First-principles data

Nb₆AlGa intermetallic [P-4m2, No. 115]
functional: r²SCAN
density of electronic states g(E) within roughly 0.4 eV on either side of the Fermi level: 1.170 states/eV per atom

tetragonal FeNi(100)/cubic GaSb(110) interface
functional: r²SCAN+rVV10
shortest interatomic distance across the interface: 2.42 Å
interfacial dipole shift: 0.03 eV

francium manganese telluride (Fr₂MnTe₂) [Ibam, No. 72]
functional: HSE06
theoretical band gap: 2.7 eV

Mn6TiO12 [P-1]
functional: r²SCAN+U
total magnetic moment per atom: 1.2 Bohr magnetons per atom